3C-SiC in F-43m, +3.6% shear strain between [001] and [110] / GW (G₀W₀@PBE) / calculated energy band gap: 2.0 eV [observed: unstrained SiC (3C, F-43m): band gap = 2.3 eV (indirect)]
cubic LiAuZn2 in Fm-3m, #225 / DFT-r2SCAN / ρ: 9.56 g/cm^3 / cohesive energy (E_coh): 2.37 eV atom⁻¹ / density of states at the Fermi level: 0.24 per eV per atom
trigonal ordered Si0.5Ge0.5 in P-3m1, #164, +3% biaxial strain in the (0001) plane, other dimensions held / DFT-r2SCAN / strain energy: 24.62 meV per atom / mean biaxial stress (tension positive): 5.863 GPa
La2Ir9Be4Pb2 in P6/mmm / DFT-r2SCAN / shear modulus G: 48 GPa / modulus of elasticity: 132 GPa